NSeTa (R-3m, rhombohedral) by HSE06 => calculated least direct gap 0.76 eV, calculated band gap with spin-orbit coupling 0.38 eV, calculated least direct gap with spin-orbit coupling 0.53 eV
Cs2TlAs (Amm2) by HSE06 => calculated least direct gap 0.69 eV, calculated band gap with spin-orbit coupling 0.59 eV, calculated least direct gap with spin-orbit coupling 0.62 eV
K2MgO2 (Ibam, orthorhombic) by HSE06 => calculated least direct gap 4.62 eV, calculated band gap with spin-orbit coupling 4.25 eV
V6Si4O13F2 (P-1) by HSE06 => calculated least direct gap 3.65 eV
B2MgO6Ti (P-31c, trigonal) by r²SCAN+U => calculated least direct gap 3.42 eV
NaCaFe2Si4O12 (P1) by HSE06 => calculated least direct gap 1.41 eV
GdIrI6 (C2) by r²SCAN+rVV10 => calculated least direct gap 1.83 eV, calculated band gap with spin-orbit coupling 1.52 eV
C18H20Au2N8 (P-1, triclinic) by HSE06 => calculated least direct gap 3.82 eV, calculated band gap with spin-orbit coupling 3.72 eV, calculated least direct gap with spin-orbit coupling 3.72 eV